DFT results

Within r2SCAN+rVV10 with HSE06 band edges, interstitial selenium (Se$_{i}$) in 3R-tungsten diselenide [R3m, rhombohedral] (in the growth that favours it most) is found to have a formation energy with Fermi level at valence band top (charge +2) of 4.58 eV, a formation energy with Fermi level at valence band top (charge +1) of 4.05 eV, a formation energy with Fermi level at valence band top (charge 0) of 3.97 eV, a formation energy with Fermi level at valence band top (charge -1) of 6.02 eV and a formation energy with Fermi level at valence band top (charge -2) of 7.38 eV. Within r2SCAN with HSE06 band edges, a substitutional nitrogen impurity at the oxygen site (N$_{O}$) in Ca$_2$Mg(PO$_4$)$_2$·2H$_2$O [P$\bar{1}$, triclinic] (site 2i at 0.07 0.95 0.28, in the growth that favours it most) is found to have a formation energy with Fermi level at valence band top (charge +1) of 2.18 eV, a formation energy with Fermi level at valence band top (charge 0) of 3.82 eV and a formation energy with Fermi level at valence band top (charge -1) of 6.88 eV. Nitrogen substituting for tellurium in SbSiTe3 [R-3, No. 148] (growth conditions giving the lowest defect formation energy) was studied in r2SCAN+rVV10 with HSE06 band edges, where its formation energy with Fermi level at valence band top (charge 0) equals 3.20 eV and its formation energy with Fermi level at valence band top (charge -1) equals 3.22 eV. Within r2SCAN+rVV10 with HSE06 band edges, a substitutional fluorine impurity at the selenium site (F$_{Se}$) in AuLaBaTeSe$_2$ [Cmcm, orthorhombic] (in the growth that favours it most) is found to have a formation energy with Fermi level at valence band top (charge +1) of 1.12 eV, a formation energy with Fermi level at valence band top (charge 0) of 2.41 eV and a formation energy with Fermi level at valence band top (charge -1) of 3.17 eV. Interstitial cadmium (Cd$_{i}$) in magnesium cadmium oxide MgCdO$_2$ [R$\bar{3}$m, rhombohedral] (in the growth that favours it most) was studied in r2SCAN with HSE06 band edges (remark: further charges may be stable), where its formation energy with Fermi level at valence band top (charge 0) equals 7.51 eV. A substitutional oxygen impurity at the arsenic site (O$_{As}$) in luzonite-type GaIn$_3$As$_4$ [P$\bar{4}$3m, cubic] (in the growth that favours it most) was studied in r2SCAN+rVV10 with HSE06 band edges, where its formation energy with Fermi level at valence band top (charge +1) equals 1.47 eV, its formation energy with Fermi level at valence band top (charge 0) equals 2.05 eV and its formation energy with Fermi level at valence band top (charge -1) equals 2.97 eV. A substitutional carbon impurity at the oxygen site (C$_{O}$) in yttrium tungsten oxide Y$_6$WO$_{12}$ [R$\bar{3}$, rhombohedral] (site 18f at 0.04 0.18 0.89, in the growth that favours it most) was studied in r2SCAN with HSE06 band edges (remark: further charges may be stable), where its formation energy with Fermi level at valence band top (charge +4) equals -6.76 eV, its formation energy with Fermi level at valence band top (charge +3) equals -4.00 eV, its formation energy with Fermi level at valence band top (charge +2) equals -0.67 eV, its formation energy with Fermi level at valence band top (charge +1) equals 1.62 eV, its formation energy with Fermi level at valence band top (charge 0) equals 4.55 eV and its formation energy with Fermi level at valence band top (charge -1) equals 7.36 eV. Within r2SCAN with HSE06 band edges, interstitial indium (In$_{i}$) in bismuth indium sulfide Bi$_3$In$_5$S$_{12}$ [C2/m, monoclinic] (in the growth that favours it most) (remark: further charges may be stable) is found to have a formation energy with Fermi level at valence band top (charge +3) of -3.28 eV, a formation energy with Fermi level at valence band top (charge +2) of -2.06 eV and a formation energy with Fermi level at valence band top (charge +1) of -0.93 eV. A vacancy on the bismuth sublattice (V$_{Bi}$) in BiSb$_3$Te$_6$ [Cm, monoclinic] (in the growth that favours it most) was studied in r2SCAN+rVV10 with HSE06 band edges, where its formation energy with Fermi level at valence band top (charge +1) equals 1.25 eV, its formation energy with Fermi level at valence band top (charge 0) equals 0.98 eV, its formation energy with Fermi level at valence band top (charge -1) equals 0.98 eV, its formation energy with Fermi level at valence band top (charge -2) equals 0.99 eV and its formation energy with Fermi level at valence band top (charge -3) equals 1.00 eV. A vacancy on the selenium sublattice (V$_{Se}$) in barium bismuth indium selenide Ba$_2$BiInSe$_5$ [Cmc2$_1$, orthorhombic] (site 4a at 0 0.5 0.91, in the growth that favours it most) was studied in r2SCAN+rVV10 with HSE06 band edges (remark: further charges may be stable), where its formation energy with Fermi level at valence band top (charge +2) equals -0.36 eV, its formation energy with Fermi level at valence band top (charge +1) equals 0.73 eV and its formation energy with Fermi level at valence band top (charge 0) equals 1.31 eV. Within r2SCAN with HSE06 band edges, a substitutional silicon impurity at the phosphorus site (Si$_{P}$) in magnesium phosphide MgP$_2$ [P4$_3$2$_1$2, tetragonal] (site 8b at 0.2 0.72 0.44, in the growth that favours it most) is found to have a formation energy with Fermi level at valence band top (charge +1) of 1.49 eV, a formation energy with Fermi level at valence band top (charge 0) of 1.90 eV and a formation energy with Fermi level at valence band top (charge -1) of 3.09 eV. A substitutional antimony impurity at the germanium site (Sb$_{Ge}$) in stannite CdAg$_2$GeSe$_4$ (in the growth that favours it most) was studied in r2SCAN+rVV10 with HSE06 band edges, where its formation energy with Fermi level at valence band top (charge +1) equals 0.27 eV, its formation energy with Fermi level at valence band top (charge 0) equals 0.94 eV and its formation energy with Fermi level at valence band top (charge -1) equals 1.94 eV.